Formula  Space group  Case  Functional  Result
Ti2Cu  I4/mmm  at 300 K  r²SCAN  median free path (heat carriers) 14 nm; median speed (heat carriers) 3.0 km/s; median lifetime (heat carriers) 4.5 ps
ZrFe$_{4}$Si$_{2}$(100) surface  P4$_{2}$/mnm, No. 136  6.8 Å film  r²SCAN  net moment 1.6 μB per atom
monazite-type LaAsO$_{4}$  -  -  r²SCAN  static permittivity 13
LaRu$_{3}$Ga$_{2}$  P6/mmm, No. 191  -  r²SCAN  log moment slope with log volume 1.72; hydrostatic bulk modulus 154 GPa
Ag$_{6}$Al$_{5}$  Cm, No. 8  -  r²SCAN  reflectance (450 nm) 74 %; reflectance (550 nm) 77 %; reflectance (633 nm) 78 %; reflectance (650 nm) 78 %
Au$_{3}$AsS$_{3}$  R3c, No. 161  -  r²SCAN  highest mode slope 0.7 cm-1/GPa; highest mode Gruneisen parameter 0.06; least Gruneisen parameter of modes from 50 cm-1 0.0; bulk modulus 35 GPa
ordered LaMn$_{2}$Ge$_{0.5}$Si$_{0.5}$C  Amm2, No. 38  j: 0.73, double counting: fixed, bands: r2scan, kelvin: 600  r2SCAN+DMFT at 600 K with J = 0.73 eV and a fixed double counting  magnetic ions' share of the states at the poorer edge of the gap by DMFT, taken as 0 if there is no gap or a wide band sets it 0.00 %
ordered CdTe$_{0.875}$Se$_{0.125}$  F$\bar{4}$3m, No. 216  -  r2SCAN+rVV10 and r2SCAN  largest shear thickness coupling k2 0.6 %; largest clamped film e31f 0.11 C/m²; largest harvesting figure 0.1 GPa